DFT results

compound	space group	method	colour CIELAB (L*)	colour CIELAB (a*)	colour CIELAB (b*)	colour CIELAB (C*)
PrPt2B2C	I4/mmm	DFT (r2SCAN)	70	0.00	1	1
orthorhombic YPbSn	Cmcm, no. 63	DFT (r2SCAN)	81	3	3	4
Nb2Mn3Si	P63/mmc	DFT (r2SCAN)	81	2	2	3
tetragonal BaNbRhAs₂	I4̄m2, no. 119	DFT (r2SCAN)	73	-5	4	7
monoclinic Pd₃AgZn	C2/m, no. 12	DFT (r2SCAN)	81	0.00	6	6
cubic SrLaAgGe	F4̄3m, no. 216	DFT (r2SCAN)	80	-5	-6	8
Y4AgAl3	P4/mmm	DFT (r2SCAN)	81	1	3	3
monoclinic Ba₂AuGaN	P2₁/m, no. 11	r2SCAN+rVV10	60	5	-5	7
tetragonal Ca₂RhPd	P4/mmm, no. 123	DFT (r2SCAN)	83	1	11	11
Ni4ZnAl5	P4/mmm	DFT (r2SCAN)	81	2	10	10
cubic La₅Ru₃Al₂	I2₁3, no. 199	DFT (r2SCAN)	80	-1	1	2
SrCu	Pnma	DFT (r2SCAN)	83	-1	13	13
MgIn8Ga2	Cmmm	DFT (r2SCAN)	96	0.00	0.00	0.00
orthorhombic Mg₃PdAg	Cmcm, no. 63	DFT (r2SCAN)	85	-1	0.00	1
tetragonal PtAu₂Zn₃	P4/mmm, no. 123	DFT (r2SCAN)	84	6	10	11
tetragonal Ti₄Fe₃Cu	P4/mmm, no. 123	DFT (r2SCAN)	76	1	2	2
LaRhSn	P-62m	DFT (r2SCAN)	77	-1	3	3
tetragonal LaRu₂As₂	I4/mmm, no. 139	DFT (r2SCAN)	74	-5	2	5
monoclinic Pd₈CuP₂	C2/m, no. 12	DFT (r2SCAN)	80	0.00	3	3
Sr2AuGe3	Fmmm	DFT (r2SCAN)	72	-3	0.00	3
tetragonal Sc₄Ru₃Si	P4/mmm, no. 123	DFT (r2SCAN)	74	2	3	4
hexagonal TbCo₃B₂	P6/mmm, no. 191	DFT (r2SCAN)	78	-1	5	5
hexagonal NdAgSn	P6₃mc, no. 186	DFT (r2SCAN)	78	0.00	7	7
cubic HfZrCoNi	F4̄3m, no. 216	DFT (r2SCAN)	74	2	6	6
BaAgZn	P-6m2	DFT (r2SCAN)	85	1	3	3
tetragonal LaOs₂Al₂B	P4/mmm, no. 123	DFT (r2SCAN)	71	-1	5	5
LaAgSn	Pnma	DFT (r2SCAN)	76	-1	1	1
orthorhombic Ti₃PtN	Cmcm, no. 63	DFT (r2SCAN)	79	-1	8	8
monoclinic Y₃Au₄Ga₇	C2/m, no. 12	DFT (r2SCAN)	83	1	6	6
tetragonal Ni₁₂Sn₃Bi	P4/mmm, no. 123	DFT (r2SCAN)	83	0.00	14	14
V6CoNi	Pm-3	DFT (r2SCAN)	87	-1	6	6
hexagonal ZrCo₂Ga₃	P6/mmm, no. 191	DFT (r2SCAN)	74	0.00	6	6